First-principles data

With r²SCAN+rVV10, we obtain for GeAsSe (Pnna) (at 600 K) a κ-weighted median phonon group velocity for transport along the least conductive direction of 1.2 km/s and a median lifetime of heat-carrying phonons along the direction of lowest thermal conductivity of 24 ps.